Ga4GeSe4 in No. 82
functional: r²SCAN+rVV10
net magnetization: 0.0 μB/atom

In4NiSr in No. 63
functional: DFT-r2SCAN
net magnetization: 0.0 μB/atom

delafossite copper indium oxide
functional: DFT-r2SCAN
net magnetization: 0.0 μB/atom

FeRhZr4 in No. 97
functional: DFT-r2SCAN
net magnetization: 0.4 μB/atom

Pt3AgIn6 in P-3m1
functional: DFT-PBEsol
net magnetization: 0.0 μB/atom

CaO8PaV2 in No. 119
functional: DFT-r2SCAN
net magnetization: 0.1 μB/atom

AuO2F6 in P-1, at 3 GPa
functional: B3LYP
net magnetization: 0.1 μB/atom

Heusler Mn2VAl in Fm-3m
functional: HSEsol
net magnetization: 1.2 μB/atom
experiment: saturation moment per atom = 0.5 μB (L2_1 Heusler)

yttrium oxyorthogermanate (Y2GeO5) in No. 15
functional: DFT-r2SCAN
net magnetization: 0.0 μB/atom

MoNpO6Sc in No. 102
functional: DFT-r2SCAN
net magnetization: 0.4 μB/atom

C2NbTi2 in No. 166
functional: DFT-r2SCAN
net magnetization: 0.1 μB/atom

YHg2Te4 in R-3m
functional: r²SCAN+rVV10
net magnetization: 0.0 μB/atom

CdFe2O6Pa in No. 1
functional: r²SCAN+U
net magnetization: 0.1 μB/atom

CoNiP2S6 in No. 5
functional: r²SCAN+rVV10
net magnetization: 0.0 μB/atom

Cr4InTe8 in F-43m, spins up-up-down-down
functional: MS-PBEl
net magnetization: 0.0 μB/atom

Li3Pd in No. 225
functional: DFT-r2SCAN
net magnetization: 0.0 μB/atom

Mn4FeZnN2 in P-6m2
functional: DFT-r2SCAN
net magnetization: 0.0 μB/atom

Ga5Ge2 in No. 160
functional: DFT-r2SCAN
net magnetization: 0.0 μB/atom

CoB in Pnma
functional: r²SCAN+D3
net magnetization: 0.0 μB/atom

Be3CuGaO5 in No. 160
functional: HSEsol
net magnetization: 0.0 μB/atom

ScZrNiZn in F-43m
functional: DFT-r2SCAN
net magnetization: 0.0 μB/atom

Pt2GaCrO8 in Cmmm
functional: DFT-r2SCAN
net magnetization: 0.1 μB/atom

CoIr3 in C2/m
functional: DFT-r2SCAN
net magnetization: 0.0 μB/atom

GeIrMnMo in No. 216
functional: DFT-r2SCAN
net magnetization: 0.5 μB/atom

1T-Li2NiO2
functional: DFT-HSE06
net magnetization: 0.4 μB/atom

CeNa2Se4Sn in No. 10
functional: r²SCAN+rVV10
net magnetization: 0.1 μB/atom

CoH4Li4 in No. 87
functional: DFT-r2SCAN
net magnetization: 0.1 μB/atom

Co4MnNi4 (100) surface in No. 139, 11.1 Å slab
functional: DFT-PBEsol
net magnetization: 1.4 μB/atom

BePtSe3 in No. 62
functional: r²SCAN+rVV10
net magnetization: 0.0 μB/atom

InSc2Se in No. 160
functional: DFT-r2SCAN
net magnetization: 0.0 μB/atom

glaserite-type ErK3O8V2 in No. 164
functional: PBEsol0
net magnetization: 0.2 μB/atom

CCo2RuSc in No. 123, -2% equibiaxial strain in (001)
functional: DFT-HSE06
net magnetization: 0.5 μB/atom